Simulation summary

formula  space group  method  result
Eu5Sn3H  I4/mcm  r2SCAN  mean Eu Bader volume 23.7 Å³; mean Sn Bader volume 46.0 Å³; mean H Bader volume 12.2 Å³
Pd2SnSb  P-6m2  r2SCAN  mean Pd Bader volume 19.1 Å³; mean Sn Bader volume 20.4 Å³; mean Sb Bader volume 22.7 Å³
Y2CuGa3  Fmmm  r2SCAN  mean Y Bader volume 16.1 Å³; mean Cu Bader volume 19.1 Å³; mean Ga Bader volume 22.5 Å³
Ca2As2O7  P-1  r2SCAN  mean Ca Bader volume 11.9 Å³; mean As Bader volume 7.4 Å³; mean O Bader volume 14.9 Å³
Ba2TiIrO6  Fm-3m  r2SCAN  mean Ba Bader volume 20.2 Å³; mean Ti Bader volume 7.0 Å³; mean Ir Bader volume 11.8 Å³; mean O Bader volume 11.5 Å³
KAmGeS4  P21  r2SCAN+rVV10  mean K Bader volume 21.6 Å³; mean Am Bader volume 20.1 Å³; mean Ge Bader volume 12.1 Å³; mean S Bader volume 31.2 Å³
MgTiRhIn  P4mm  r2SCAN  mean Mg Bader volume 6.3 Å³; mean Ti Bader volume 10.9 Å³; mean Rh Bader volume 25.6 Å³; mean In Bader volume 28.0 Å³
C2H5N3NaO4PS  P-1  r2SCAN+rVV10  mean Na Bader volume 9.7 Å³; mean C Bader volume 4.0 Å³; mean P Bader volume 4.8 Å³; mean O Bader volume 18.3 Å³; mean N Bader volume 14.6 Å³; mean H Bader volume 2.1 Å³
Sc4MnAg3  P4/mmm  r2SCAN  mean Sc Bader volume 12.4 Å³; mean Mn Bader volume 25.5 Å³; mean Ag Bader volume 27.8 Å³
Ti4V3  P21/m  r2SCAN  mean Ti Bader volume 14.5 Å³; mean V Bader volume 18.6 Å³
Sr3Rh8B6  Fmmm  r2SCAN  mean Sr Bader volume 16.3 Å³; mean Rh Bader volume 17.1 Å³; mean B Bader volume 8.7 Å³
Y3Rh7As4  C2/m  r2SCAN  mean Y Bader volume 14.0 Å³; mean Rh Bader volume 17.9 Å³; mean As Bader volume 17.1 Å³
RhIn6Ge2  P-62m  r2SCAN  mean Rh Bader volume 21.0 Å³; mean In Bader volume 21.5 Å³; mean Ge Bader volume 24.2 Å³
PrCrO4  I41/amd  r2SCAN+U  mean Pr Bader volume 16.5 Å³; mean Cr Bader volume 7.7 Å³; mean O Bader volume 15.9 Å³
Ba2GaAsO  P21/m  r2SCAN+rVV10  mean Ba Bader volume 28.0 Å³; mean Ga Bader volume 24.3 Å³; mean As Bader volume 37.7 Å³; mean O Bader volume 16.3 Å³
SrNi2Si2  Fddd  r2SCAN  mean Sr Bader volume 17.8 Å³; mean Ni Bader volume 16.0 Å³; mean Si Bader volume 18.3 Å³